Computed values

Q: What does r²SCAN+rVV10 give for CuScTe2 (C2/m)?
A: The vibrational contribution to the entropy at 50 K is 23.2 J/(mol K), the vibrational contribution to the entropy at 100 K is 63.6 J/(mol K), the vibrational contribution to the entropy at 200 K is 122.0 J/(mol K), the vibrational contribution to the entropy at 298 K is 160.0 J/(mol K), the vibrational contribution to the entropy at 600 K is 228.0 J/(mol K) and the vibrational contribution to the entropy at 1000 K is 278.8 J/(mol K).

Task: estimate the PBEsol+DMFT result for La3OTi (Pm-3m, no. 221).
Answer: electronic specific heat coefficient 14.285 mJ/(mol K²)